Q: What does r2SCAN give for the Ni-Ru compound NiRu2 (Immm, no. 71)?
A: The unit cell volume (Z = 2) is 75.65 Å³.

Task: estimate the r²SCAN+U result for Ca4CrV3O12 (R-3).
Answer: unit cell volume (hexagonal axes, Z = 12) 2988 Å³ and volume per atom 12.45 Å³

Task: estimate the r²SCAN+D3(BJ)-ATM result for MgHf4InC2 (magnesium hafnium indium carbide) (P-6m2, no. 187).
Answer: unit cell volume (8 atoms) 142.0 Å³

Q: What does r²SCAN+U give for ZnCoO3 (zinc cobalt oxide) (P-1, no. 2)?
A: The unit cell volume is 94.50 Å³, the number of formula units Z is 2 and the volume per atom is 9.450 Å³.

Task: estimate the PET-MAD-S 1.6 (machine-learned potential) result for GaAl2N3 (gallium aluminum nitride) (P3m1, no. 156).
Answer: unit cell volume (Z = 2) 128.9 Å³

Task: estimate the LDA result for BaCuP (barium copper phosphide) (P63/mmc, no. 194).
Answer: unit cell volume 132.5 Å³ and number of atoms in the cell 6

Task: estimate the r²SCAN+rVV10 result for SrNpBr6 (strontium neptunium bromide) (C2/m, no. 12).
Answer: unit cell volume (Z = 2) 576.5 Å³ and volume per atom 36.03 Å³

Q: What does LDA give for β-SnS?
A: The unit cell volume is 181.5 Å³ and the number of atoms in the cell is 8.

Q: What does PET-OMat-S (machine-learned potential) give for HfTiVN3 (hafnium titanium vanadium nitride) (I4mm, no. 107)?
A: The unit cell volume (12 atoms) is 122.8 Å³.

Q: What does WC give for rock-salt NaBr (Fm-3m, no. 225)?
A: The unit cell volume (8 atoms) is 211.5 Å³.

Q: What does r²SCAN+rVV10 give for Cu4Sn2I (copper tin iodide) (R-3m, no. 166)?
A: The unit cell volume (hexagonal axes, 21 atoms) is 413.1 Å³ and the volume per atom is 19.67 Å³.

Q: What does PBEsol give for the Hf-Pd compound HfPd2 (Fmmm, no. 69)?
A: The unit cell volume (Z = 4) is 197.9 Å³.

Q: What does r²SCAN+U give for Rb3La3PuO8 (rubidium lanthanum plutonium oxide) (R-3m, no. 166)?
A: The unit cell volume (hexagonal axes) is 929.2 Å³ and the number of formula units Z is 3.

Q: What does r²SCAN+rVV10 give for ThTe2 (thorium telluride) (P-62m, no. 189)?
A: The unit cell volume is 282.4 Å³, the number of formula units Z is 3 and the volume per atom is 31.38 Å³.

Q: What does PBE give for HfZrSnS6 (P3m1)?
A: The unit cell volume (9 atoms) is 196.4 Å³ and the volume per atom is 21.83 Å³.

Q: What does LDA give for InAl2CNO (R-3m, no. 166)?
A: The unit cell volume (hexagonal axes) is 408.8 Å³ and the number of atoms in the cell is 36.